Calculated properties

[HSE06] BaW2O6 (Pnnm): theoretical band gap = 0.00 eV
[r²SCAN + SOC] BaSrAuN (Cmcm) (remark: The undoped crystal's own electrons and holes change the coefficient by 10 μV/K or more up to 10¹⁹ per cm³ at 300 K, up to 10²⁰ at 600 K and up to 10²¹ at 900 K, and the second set's often at heavier doping and lower temperature too. Those values, of which some even have their sign reversed, hang on the gap, and on giving electrons and holes the same relaxation time. r2SCAN usually makes a gap too narrow): undoped Seebeck coefficient (a, 300 K) = -47 μV/K, undoped Seebeck coefficient (a, 600 K) = -125 μV/K, undoped Seebeck coefficient (a, 900 K) = -156 μV/K, undoped Seebeck coefficient (b, 300 K) = -203 μV/K, undoped Seebeck coefficient (b, 600 K) = -75 μV/K, undoped Seebeck coefficient (b, 900 K) = -39 μV/K
[r²SCAN+U+rVV10] Ni2(SeO3)(SeO4) (Cm): electrons per atom (filled shells, Ni 3d) = 8.2, band centre from the valence band top (filled shells, Ni 3d) = -2.40 eV, electrons per atom (filled shells, Se 4p) = 1.7, band centre from the valence band top (filled shells, Se 4p) = -5.13 eV, electrons per atom (filled shells, O 2p) = 4.9, band centre from the valence band top (filled shells, O 2p) = -2.86 eV
[r2SCAN] Sr5Ga2 (C2/c), (001) surface, 12.1 Å film: mean distance to the nearest neighbour = 3.218 Å, distance between the film's outermost nuclei = 11.04 Å, shortest distance between two atoms = 3.023 Å
[PBEsol+DMFT at 600 K with a fixed double counting, paramagnetic] Hf3Co2Si3 (Cmcm): paramagnet's gap by DMFT = 0.0 eV, mass enhancement by DMFT = 1.22, electronic heat capacity coefficient γ by DMFT, per formula unit = 22.4 mJ/(mol K²), instantaneous local moment by DMFT = 1.39 μB, lasting local moment by DMFT = 0.20 μB
[SCAN] MnFeCo3Ni3 (P4mm), +1.2% biaxial strain in the (001) plane: net magnetic moment = 1.68 μB per atom
[r2SCAN] PdPt3Ga4 (R3): states at the Fermi level = 0.21 per eV per atom
[r²SCAN + SOC] Nb2FePtSn2 (I-42d), hole-type charge carriers (remark: The undoped crystal's own electrons and holes change the coefficient by 10 μV/K or more up to 10¹⁸ per cm³ at 600 K and up to 10¹⁹ at 900 K, and the second set's often at heavier doping and lower temperature too. Those values, of which some even have their sign reversed, hang on the gap, and on giving electrons and holes the same relaxation time. HSE06 gives these bands a gap of 1.08 eV): Seebeck coefficient at 300 K (doping 1e+18 per cm³) = 662 μV/K, Seebeck coefficient at 300 K (doping 1e+19 per cm³) = 464 μV/K, Seebeck coefficient at 300 K (doping 1e+20 per cm³) = 269 μV/K, Seebeck coefficient at 300 K (doping 1e+21 per cm³) = 97 μV/K
[r2SCAN] MgTiRhZn (P4mm) (remark: metallic, and in good metals electrons carry most of the heat): bulk over shear modulus = 1.66, longitudinal sound speed = 5.28 km/s, transverse sound speed = 3.05 km/s, mean sound speed = 3.38 km/s, Debye temperature = 402 K, minimum lattice thermal conductivity = 1.0 W/(m K)
[r2SCAN] SrAg5In (I-4m2): reflectance (450 nm) = 63 %, reflectance (550 nm) = 71 %, reflectance (633 nm) = 79 %, reflectance (650 nm) = 80 %
[r2SCAN] Mg14ZnBi (P-6m2): states at Fermi level with spin-orbit coupling = 0.37 per eV per atom
[r²SCAN+U] La2ZnMoO6 (P-1): Curie Weiss temperature = -1.1 K